Pd in Fm-3m was studied in DFT (PBE), where its unit cell volume (4 atoms) equals 61.35 Å³.

BiMnSe3 in P21/m, No. 11 was studied in r²SCAN+rVV10, where its unit cell volume equals 252.6 Å³, its number of formula units Z equals 2 and its volume per atom equals 25.26 Å³.

Within hybrid DFT (HSE06), Ir2O8RuTi in Imm2, No. 44 is found to have a volume of the unit cell (24 atoms) of 249.9 Å³.

Within r²SCAN+rVV10, InNbTe3 in Pc, No. 7 is found to have a cell volume (Z = 8) of 1187 Å³.

Within DFT (r2SCAN), In3O6Sn in R-3, No. 148 is found to have a unit-cell volume (hexagonal axes) of 1691 Å³, a number of formula units Z of 12 and a volume per atom of 14.09 Å³.

Within DFT (r2SCAN), Al2FeNi5 in Pbam, No. 55 is found to have a volume of the conventional unit cell of 179.5 Å³ and a number of formula units Z of 2.

Within DFT (r2SCAN), Cu17S10Te3 in C2, No. 5 is found to have a unit cell volume of 1048 Å³ and a number of atoms in the cell of 60.

Cl3CrTl in I4/m, No. 87 was studied in DFT (PBE), where its unit-cell volume equals 1119 Å³, its number of formula units Z equals 8 and its volume per atom equals 27.98 Å³.

Al2Mg in P-3m1, No. 164 was studied in MEAM (force field), where its volume of the conventional unit cell equals 56.00 Å³ and its number of formula units Z equals 1.

Within WC, Cs2K2CdAs2 in R-3m is found to have a unit-cell volume (hexagonal axes, Z = 3) of 878.9 Å³ and a volume per atom of 41.85 Å³.

HfSc2Se4 in P2/c, No. 13 was studied in r²SCAN+rVV10, where its unit cell volume (14 atoms) equals 309.0 Å³.

MoTa2W in P4/mmm, No. 123 was studied in DFT (PBEsol), where its cell volume V equals 65.48 Å³ and its number of formula units Z equals 1.